DFT results

* strontium nitride [No. 12]: HSE ΔE_f -0.41 eV atom⁻¹; vs measured: Sr3N2 (phase not stated): formation enthalpy -93.4 kcal/mol (298 K)
* Fe4GaGe [P-62m]: r²SCAN ΔE_f 0.11 eV atom⁻¹
* MoNb2CN2 [No. 139]: GGA-PBEsol ΔE_f -0.78 eV atom⁻¹
* orthorhombic calcium hafnate [No. 62]: r2SCANh ΔE_f -3.67 eV atom⁻¹; vs measured: formation enthalpy -433 kcal/mol, or -3.755 eV/atom (298 K)
* Ti3WN6 [No. 36]: r²SCAN ΔE_f -1.11 eV atom⁻¹
* CuH2C10O4F12 [No. 2]: r2SCAN+rVV10 ΔE_f -1.20 eV atom⁻¹
* Nb2PdPt3 [No. 25]: r²SCAN ΔE_f -0.70 eV atom⁻¹
* K2NaBrF2 [No. 123]: r²SCAN ΔE_f -2.59 eV atom⁻¹
* BaP [No. 189]: r2SCAN+rVV10 ΔE_f -1.24 eV atom⁻¹
* NiSbTe [No. 198]: LDA (remark: doubtful: it includes the strain energy of another functional's geometry) ΔE_f -0.25 eV atom⁻¹
* Ba2ZnBiSb [Cmc21]: GGA-PBEsol ΔE_f -0.79 eV atom⁻¹
* Ce6ZnSi2S14 [No. 143]: r²SCAN ΔE_f -1.90 eV atom⁻¹
* Hf2WV2Se10 [P-3m1]: HSE (remark: doubtful: it includes the strain energy of another functional's geometry) ΔE_f -0.94 eV atom⁻¹
* ordered MgAu2Se1.5S2.5 [No. 1]: PET-OMat-S (machine-learned potential) ΔE_f -0.38 eV atom⁻¹
* SrCoN [No. 123]: r²SCAN ΔE_f -0.59 eV atom⁻¹
* RbTlHfBr6 [P-31c]: r2SCAN+rVV10 ΔE_f -1.54 eV atom⁻¹
* Ba2Ge2Bi [No. 194]: r²SCAN ΔE_f -0.65 eV atom⁻¹
* RbAgMn2Br6 [No. 15]: r2SCAN+U+rVV10 ΔE_f -1.16 eV atom⁻¹
* MgMn3Te6 [No. 163]: r²SCAN ΔE_f -0.51 eV atom⁻¹
* Zr2NiAl8 [No. 123]: r²SCAN ΔE_f -0.51 eV atom⁻¹
* LiNbIrGa [No. 216]: GGA-PBEsol ΔE_f -0.58 eV atom⁻¹
* Mn4Pd5Pt4 [I4/m]: r²SCAN ΔE_f -0.47 eV atom⁻¹
* HgAsCl3 [No. 14]: r2SCAN+rVV10 ΔE_f -0.65 eV atom⁻¹
* Mg2Sn3Se8 [P2/c]: r2SCAN+rVV10 ΔE_f -0.71 eV atom⁻¹